formula & space group & system & theory & remark & result \\
\hline
TlCd(NO2)3 & R3 & Cl on O's site, site 9b at 0.0 0.77 0.29 & r2SCAN with HSE06 band edges & - & zero-phonon line (ZPL) for hole capture at q = -1 2.14 eV; structural relaxation energy after a defect of charge -1 captures a hole 1.28 eV; classical hole capture barrier from the configuration coordinate diagram (initial charge -1) 0.14 eV \\
Y3CuGeS7 & P6_3, no. 173 & Mg substituting for Y (Mg(Y)) & r2SCAN with HSE06 band edges & further charges may be stable & ZPL energy for electron capture by the 0 charge state 2.23 eV; lattice relaxation energy for electron capture by the 0 charge state 0.34 eV; ⟨ħω⟩ (e⁻ capture, initial q = 0) 27 meV; S (Huang–Rhys, lower bound) for e⁻ capture at q = 0 12.6; classical ΔE_b for nonradiative electron capture at charge 0 2.60 eV; PL peak position for radiative electron capture by the 0 charge state 1.88 eV \\
scheelite yttrium orthoniobate & - & Zr substituting for Y (Zr(Y)) & r2SCAN with HSE06 band edges & further charges may be stable & zero-phonon line (ZPL) for hole capture at q = 0 4.37 eV; structural relaxation energy after a defect of charge 0 captures a hole 0.91 eV; average vibrational quantum for hole capture by a center of charge 0 76 meV; HR factor S, lower limit (h⁺ capture, charge state 0) 11.9; classical hole capture barrier from the configuration coordinate diagram (initial charge 0) 3.29 eV; emission peak energy for radiative hole capture in charge state 0 3.46 eV \\
K2Cd(SeO3)2 & R-3m, no. 166 & Tb substituting for Cd (Tb(Cd)) & r2SCAN with HSE06 band edges & - & zero-phonon line (ZPL) for hole capture at q = -1 3.89 eV; structural relaxation energy after a defect of charge -1 captures a hole 1.29 eV; average vibrational quantum for hole capture by a center of charge -1 44 meV; HR factor S, lower limit (h⁺ capture, charge state -1) 29.0; classical hole capture barrier from the configuration coordinate diagram (initial charge -1) 1.32 eV; emission peak energy for radiative hole capture in charge state -1 2.60 eV \\